Compound	Symmetry	Method	Remark	E_mix (ref. WN and VN, both P-6m2) [meV/atom]
N₂VW	P-62m	vdW-DF-cx	doubtful: it includes the strain energy of another functional's geometry	-95.03